First-principles data

Hg₃Zn₃S₂Se₄ (P3m1, trigonal)
functional: Stillinger-Weber (force field)
unit cell volume (12 atoms): 292.9 Å³
volume per atom: 24.41 Å³

SrPd₂As₂ (I4/mmm, tetragonal)
functional: PBEsol
unit cell volume (Z = 2): 194.4 Å³

CoMgIn₃ (Pm-3m, cubic)
functional: HSE06
unit-cell volume: 118.8 Å³
number of atoms in the cell: 5

CsAgCeBr₆ (P-31c, trigonal)
functional: r2SCAN+rVV10
volume of the conventional unit cell (Z = 2): 723.6 Å³

AlB2-type VB2 (P6/mmm)
functional: HSE06
unit cell volume: 22.86 Å³
number of formula units Z: 1
volume per atom: 7.619 Å³

NiBO2 (I-42d)
functional: HSE06
unit cell volume: 126.9 Å³
number of atoms in the cell: 16
volume per atom: 7.930 Å³

Ti₂SiN (R-3m, rhombohedral)
functional: PBEsol
volume of the conventional unit cell (hexagonal axes): 147.3 Å³
number of formula units Z: 3

Ta2Ru (P-3m1)
functional: SCAN
volume of the unit cell: 96.19 Å³
number of atoms in the cell: 6
volume per atom: 16.03 Å³

PdAuCu₂Sn₂ (Cmcm, orthorhombic)
functional: PBE
conventional cell volume (24 atoms): 430.6 Å³

Y₃C₂Br (P-3m1, trigonal)
functional: PBEsol
unit-cell volume (Z = 1): 113.4 Å³

Zn₂PI (Pna2₁, orthorhombic)
functional: r2SCAN+rVV10
cell volume: 405.4 Å³
number of atoms in the cell: 16

TiTaHfRu₃ (P3m1, trigonal)
functional: r2SCAN
cell volume V: 93.94 Å³
number of atoms in the cell: 6